Calculated properties

[r2SCAN] Ta₂Cu [I4/mmm]: principal component of the electric field gradient at the tantalum site = -2.27 ×10²¹ V/m², EFG asymmetry (Ta) = 0.00, magnitude of C_Q(Ta) = 174 MHz, frequency of the uppermost Ta NQR line = 37.3 MHz, principal component of the electric field gradient at the copper site = -4.64 ×10²¹ V/m², EFG asymmetry (Cu) = 0.00